Computed values

SrV4O10 (P-1)
functional: r2SCAN+U
remark: the magnetic order is undecided
net magnetic moment: 0.13 μB/atom

VSn₂ intermetallic (P6₄22), (0001) facet, 7.3 Å thick layer
functional: r2SCAN
net magnetic moment: 0.95 μB/atom

Sc2NiGaSi5 (Amm2)
functional: r2SCAN
net magnetic moment: 0.00 μB/atom

TmHfN₂ (thulium hafnium nitride) (P6₃/mmc)
functional: r2SCAN
remark: 4f moments left out; the magnetic order is undecided
net magnetic moment: 0.06 μB/atom